{"formula": "SrCuSi2", "sg": "P2_1/m", "xc": "r2SCAN", "mean Bader effective charge QB of Sr [e]": 1.35, "mean Bader effective charge QB of Cu [e]": -0.34, "mean Bader effective charge QB of Si [e]": -0.50}
{"formula": "RhPd8Zn2", "sg": "C2/m", "xc": "r2SCAN", "mean Bader effective charge QB of Rh [e]": -0.06, "mean Bader effective charge QB of Pd [e]": -0.14, "mean Bader effective charge QB of Zn [e]": 0.57}